compound, symmetry, method, result
Y7Al2Te2 (yttrium aluminum telluride), "Imm2, No. 44", r2SCAN, states at Fermi level with spin-orbit coupling 0.46 per eV per atom
Cs4UNp3Se8, R-3m, r2SCAN+rVV10, states at Fermi level with spin-orbit coupling 0.20 per eV per atom
Ca2HfZrAs4 (calcium hafnium zirconium arsenide), "P2/m, No. 10", r2SCAN, states at Fermi level with spin-orbit coupling 0.12 per eV per atom
SrBiAuSe3, P21/m, r2SCAN+rVV10, states at Fermi level with spin-orbit coupling 0.08 per eV per atom
NbBeBi, Cmcm, r2SCAN+rVV10, states at Fermi level with spin-orbit coupling 0.31 per eV per atom
maslovite (BiPtTe), -, r2SCAN+rVV10, states at Fermi level with spin-orbit coupling 0.49 per eV per atom
Tb2Pd2Sn intermetallic, "P4/mbm, No. 127", r2SCAN, states at Fermi level with spin-orbit coupling 0.51 per eV per atom
HfZrTiNi3PdAs4, Pm, r2SCAN, states at Fermi level with spin-orbit coupling 0.19 per eV per atom
YTaCo4B4, P4/mmm, r2SCAN, states at Fermi level with spin-orbit coupling 0.50 per eV per atom; cohesive energy with spin-orbit coupling 5.96 eV/atom
K2ZrSnSe4, P2/m, r2SCAN+rVV10, states at Fermi level with spin-orbit coupling 0.04 per eV per atom
La4CoTe2 (lanthanum cobalt telluride), "I4/mmm, No. 139", r2SCAN+rVV10, states at Fermi level with spin-orbit coupling 0.71 per eV per atom
CoNi2Ir intermetallic, "Cm, No. 8", r2SCAN, states at Fermi level with spin-orbit coupling 1.07 per eV per atom; cohesive energy with spin-orbit coupling 5.02 eV/atom
Ni3Sb2Se2, "C2/m, No. 12", r2SCAN, states at Fermi level with spin-orbit coupling 0.60 per eV per atom
MnSbS3, "Pnma, No. 62", r2SCAN+rVV10, states at Fermi level with spin-orbit coupling 0.09 per eV per atom
Mo2RhIr, Pmm2, r2SCAN, states at Fermi level with spin-orbit coupling 0.69 per eV per atom
Mg3Zr2Pt2 intermetallic, "R-3m, No. 166", r2SCAN, states at Fermi level with spin-orbit coupling 0.43 per eV per atom; cohesive energy with spin-orbit coupling 4.54 eV/atom
Cu5Au6In intermetallic, "P2/m, No. 10", r2SCAN, states at Fermi level with spin-orbit coupling 0.29 per eV per atom
HfFe4Sn, F-43m, r2SCAN, states at Fermi level with spin-orbit coupling 1.13 per eV per atom
Ce12Re5C15 (cerium rhenium carbide), "P-62m, No. 189", r2SCAN, states at Fermi level with spin-orbit coupling 0.87 per eV per atom
YZrSb2 (yttrium zirconium antimonide), "R-3m, No. 166", r2SCAN+rVV10, states at Fermi level with spin-orbit coupling 0.56 per eV per atom
LaRhCuSn2, P21/m, r2SCAN, states at Fermi level with spin-orbit coupling 0.49 per eV per atom
Hf4MnGa3 intermetallic, "Pmm2, No. 25", r2SCAN, states at Fermi level with spin-orbit coupling 0.60 per eV per atom
Tl2Sn3Se6 (thallium tin selenide), "C2/m, No. 12", r2SCAN+rVV10, states at Fermi level with spin-orbit coupling 0.52 per eV per atom
Ti6IrTe2 (titanium iridium telluride), "P-62m, No. 189", r2SCAN, states at Fermi level with spin-orbit coupling 0.76 per eV per atom